Simulation summary

Calculations on Ba2CoWO6 (Fm-3m) with PBEsol yield a unit cell volume (Z = 4) of 516.1 Å³.

With TM, we obtain for tetragonal Al₃BP₄ (P4̄m2) a unit cell volume of 143.3 Å³, a number of atoms in the cell of 8 and a volume per atom of 17.91 Å³.

Calculations on CaCuP2O7 (P-1) with r2SCAN yield a unit cell volume (Z = 2) of 257.0 Å³ and a volume per atom of 11.68 Å³.

With HSE06, we obtain for orthorhombic HfPtGe (Pnma) a cell volume of 201.4 Å³ and a number of atoms in the cell of 12.

Calculations on YSc2Sn4 (Immm) with r2SCAN yield a unit cell volume (14 atoms) of 360.3 Å³ and a volume per atom of 25.74 Å³.

With HSEsol, we obtain for trigonal lanthanum oxyselenide (P3̄m1) a volume of the conventional unit cell of 100.5 Å³ and a number of atoms in the cell of 5.

With SevenNet-l3i5 (machine-learned potential), we obtain for ramsdellite manganese dioxide a unit cell volume (Z = 4) of 127.1 Å³ and a volume per atom of 10.60 Å³.

With r2SCAN+rVV10, we obtain for monoclinic C₅H₅ClCuN₃O₂ (P2₁/c) a volume of the conventional unit cell (68 atoms) of 722.8 Å³.